Q: What does HSEsol give for a (1 0 0)-oriented HfZrMo surface (I4mm) (8.4 Å thick) (remark: doubtful: it includes the strain energy of another functional's geometry)?
A: The surface energy per unit area is 2.19 J m⁻².

Q: What does r2SCAN give for the (11-20) surface of Rb3NaCr2O8 (P-3m1) (no spin)?
A: The surface energy per unit area is 0.31 J m⁻².

Q: What does PBEsol give for a (0 1 1)-oriented TiTaO₄ surface (Pmc2₁)?
A: The surface energy per unit area is 0.54 J m⁻².

Q: What does r2SCAN give for a (1 0 3)-oriented Sc₂MgIr₂Sb₂ surface (I4̄2d) (remark: may be polar)?
A: The surface energy per unit area is 1.21 J m⁻².

Task: estimate the r2SCAN+U result for a (1 0 2̄)-oriented Tutton's salt Cs₂Fe(SO₄)₂·6H₂O surface (terminated by H (out of OH) over O, 2 H, H, O (out of OH) and OH).
Answer: surface energy per unit area 0.27 J m⁻²

Q: What does r2SCAN give for a (0 0 1)-oriented PrMn₂Si₂ surface (I4/mmm)?
A: The surface energy per unit area is 1.56 J m⁻².

Task: estimate the r2SCAN+rVV10 result for a (1 0 0)-oriented TlGaTe₂ surface (I4/mcm) (terminated by Te over TlGa).
Answer: surface energy per unit area 0.32 J m⁻²

Task: estimate the r2SCAN result for a (101̄2)-oriented Na₃Li₃ZnO₄ surface (P6₃mc) (remark: may be polar).
Answer: surface energy per unit area 0.76 J m⁻²

Q: What does r2SCAN give for the (110) surface of Sr3BiN (Pm-3m)?
A: The surface energy per unit area is 0.74 J m⁻².

Q: What does r2SCAN+rVV10 give for a (3 3 1)-oriented CsVN₂ surface (Fd3̄m)?
A: The surface energy per unit area is 1.50 J m⁻².

Q: What does r2SCAN give for the (1 1 0) surface of insizwaite (PtBi₂)?
A: The surface energy per unit area is 0.70 J m⁻².

Task: estimate the r2SCAN result for the (10-1) surface of Mg2B2O5 (P-1) (ending in O over Mg).
Answer: surface energy per unit area 0.84 J m⁻²